We ran PBEsol on RbCs$_{5}$P$_{2}$ in P3m1 and found that its softest optical mode frequency at q = 0 (negative if unstable) is 23.57 cm^-1.
When Dy2Cu2Ge3 in Cmcm is calculated with r²SCAN, the room-temperature resistivity is 36 uOhm cm.
When ScAu$_{5}$Zn$_{4}$ in P4/mmm is calculated with r²SCAN, the 3d orbital population per Sc atom (occupied states) is 1.9, the occupied Sc 3d band center relative to the Fermi level is -2.51 eV, the 5d orbital population per Au atom (occupied states) is 9.7, the occupied Au 5d band center relative to the Fermi level is -5.10 eV, the 3d orbital population per Zn atom (occupied states) is 10 and the occupied Zn 3d band center relative to the Fermi level is -7.86 eV.
We ran HSE06 on LiHfNO in Pmmn and found that its D$_{calc}$ is 8.466 g cm⁻³, its ⟨d$_{NN}$⟩ is 2.119 Å, its cell length a is 3.168 Å, its cell length b is 4.267 Å, its lattice parameter c is 6.252 Å and its average distance from the Hf site to its 6 nearest neighbors is 2.146 Å.
When mobile electrons in La$_{2}$MoO$_{6}$ in I4$_{1}$/acd is calculated with r2SCAN + SOC, the maximum power factor divided by relaxation time at 300 K is 7.3 ×10¹⁰ W/(m K² s), the maximum power factor divided by relaxation time at 600 K is 11 ×10¹⁰ W/(m K² s) and the maximum power factor divided by relaxation time at 900 K is 14 ×10¹⁰ W/(m K² s).
We ran r2SCAN+U on distrontium cerate in Pbam and found that its mean atomic volume is 16 Å3/atom.
We ran r2SCAN+rVV10 on Pb5Ga2Cl12 in C2/m and found that its 6s orbital population per Pb atom (occupied states) is 2.0, its band center ε_6s − E$_{VBM}$ of occupied Pb states is -7.48 eV, its 6p orbital population per Pb atom (occupied states) is 1.2, its 4s orbital population per Ga atom (occupied states) is 1.8, its band center ε_4s − E$_{VBM}$ of occupied Ga states is -2.94 eV and its 4p orbital population per Ga atom (occupied states) is 1.1.
We ran r²SCAN on Fe$_{3}$Al$_{2}$ in Fdd2 and found that its shortest Fe–Al bond length is 2.49 Å and its Fe–Fe nearest-neighbor distance is 2.50 Å.
When Rb$_{2}$EuCdBi$_{2}$ in P$\bar{4}$m2 is calculated with r2SCAN+rVV10, the formation energy relative to the convex hull is 0.0 meV per atom, the atomisation energy per atom is 2.42 eV atom⁻¹, the D$_{calc}$ is 6.05 g cm⁻³ and the formation energy per atom including spin-orbit coupling is -0.671 eV atom⁻¹.
We ran r²SCAN on CoPt$_{2}$ in P$\bar{3}$m1 and found that its ħω_p (intraband, unscreened) is 6.68 eV, its minimum principal-axis bare plasma energy ħω_p,min is 2.58 eV, its LSPR quality factor −ε′/ε″ (λ = 633 nm) is 0.48, its solar absorptivity of the opaque material is 27 %, its VLT (10 nm film) is 17 % and its hyperbolic window width is 0.00 eV.
We ran r²SCAN on ZnBeSe$_{2}$ in Pmn2$_{1}$ and found that its formation energy relative to the convex hull is 33 meV per atom, its atomisation energy per atom is 3.44 eV atom⁻¹ and its D$_{calc}$ is 4.85 g cm⁻³.
When RhIr$_{2}$Al$_{4}$ in R$\bar{3}$m is calculated with r²SCAN, the ΔE$_{f}$ is -1.0 eV atom⁻¹.